DFT results

Calculations on HfFe₅P₃ (P2₁/m) with r2SCAN meta-GGA yield a dNN(Fe–P) of 2.12 Å and a dNN(Hf–P) of 2.72 Å. Calculations on YRuRh2C (P4/mmm) with r2SCAN meta-GGA yield a main component Vzz of the EFG tensor at Y of 1.05 ×10²¹ V/m², an EFG asymmetry (Y) of 0.00, a main component Vzz of the EFG tensor at Ru of -3.68 ×10²¹ V/m², an EFG asymmetry (Ru) of 0.00, a Ru NQCC (absolute value) of 40.9 MHz and a highest zero-field quadrupole resonance frequency of the Ru nuclei of 12.3 MHz. Calculations on electrons in Rb2KInF6 (I4/m) with HSE06 + spin-orbit coupling yield a (S²σ/τ)_max at T = 300 K of 3.1 ×10¹⁰ W/(m K² s), a (S²σ/τ)_max at T = 600 K of 8.6 ×10¹⁰ W/(m K² s) and a (S²σ/τ)_max at T = 900 K of 15 ×10¹⁰ W/(m K² s). Calculations on KNa₂Ag₃Cl₆ (C2/m) with HSE06 hybrid DFT yield a computed bandgap energy of 3.94 eV. With r2SCAN meta-GGA, we obtain for Rh₂CoAl (P4/mmm) a Rh 4d partial density of states at the Fermi level per eV per Rh atom of 0.41, a Co 3d partial density of states at the Fermi level per eV per Co atom of 1.16 and an Al 3p partial density of states at the Fermi level per eV per Al atom of 0.10. With r2SCAN + spin-orbit coupling, we obtain for p-type transport in CdGaSbSe (R3m) (remark: The undoped crystal's own electrons and holes change the coefficient by 10 μV/K or more up to 10¹⁸ per cm³ at 600 K and up to 10¹⁸ at 900 K, and the second set's often at heavier doping and lower temperature too. Those values hang on the gap, and on giving electrons and holes the same relaxation time. r2SCAN usually makes a gap too narrow. HSE06 gives these bands a gap of 0.74 eV) a thermoelectric power at 900 K and a carrier density of 1e+18 cm⁻³ of 128 μV K⁻¹, a thermoelectric power at 900 K and a carrier density of 1e+19 cm⁻³ of 316 μV K⁻¹ and a thermoelectric power at 900 K and a carrier density of 1e+20 cm⁻³ of 168 μV K⁻¹. With r2SCAN+rVV10 with HSE06 band edges, we obtain for the point defect V_{O} in haidingerite (CaHAsO₄·H₂O) (8d (0.11, 0.01, 0.66), at the defect's most favourable chemical potentials) (remark: further charges may be stable) a defect formation energy at the valence band maximum (q = +2) of -4.68 eV and a defect formation energy at the valence band maximum (q = 0) of 1.78 eV. With r2SCAN meta-GGA, we obtain for SrCaGa₃ (Cmcm) (remark: metallic, and in good metals electrons carry most of the heat) a B/G of 1.39, a compressional wave velocity of 4.51 km s⁻¹, a shear wave velocity of 2.74 km s⁻¹, a Debye-averaged speed of sound of 3.03 km s⁻¹, a Debye characteristic temperature of 304 K and a minimum lattice contribution to the thermal conductivity of 0.63 W/(m K). With r2SCAN+rVV10, we obtain for C₄H₁₄Al₂N₂O₁₀P₂ (P2₁/c) an rms displacement u_rms of N along [100] at T = 298 K of 0.137 Å, a square root of the b-axis mean-square displacement of N at 298 K of 0.113 Å, an rms thermal displacement of N atoms parallel to c at 298 K of 0.103 Å, an rms displacement u_rms of H along [100] at T = 298 K of 0.196 Å, a square root of the b-axis mean-square displacement of H at 298 K of 0.178 Å and an rms thermal displacement of H atoms parallel to c at 298 K of 0.168 Å. Calculations on Rb₂YbCdAs₂ (P-4m2) with r2SCAN+rVV10 yield a centroid of the occupied Cd 4d PDOS (E_VBM = 0) of -9.49 eV, a 4s-projected electron count per As site in the occupied bands of 1.6, a centroid of the occupied As 4s PDOS (E_VBM = 0) of -10.80 eV, a 4p-projected electron count per As site in the occupied bands of 4.3 and a centroid of the occupied As 4p PDOS (E_VBM = 0) of -2.53 eV. With r2SCAN+rVV10 with HSE06 band edges, we obtain for the LaMg(100)/TiO₂(112) (I4₁/amd) contact (remark: this method failed a lab check: a barrier's change between two metals on one substrate) a barrier height ΦBn of 0.08 eV and a barrier height ΦBp of 3.51 eV. With r2SCAN meta-GGA, we obtain for Cd₆S₅Te (R3) (at a pressure of 1.5 GPa) a volume of 26.2 Å^3/atom.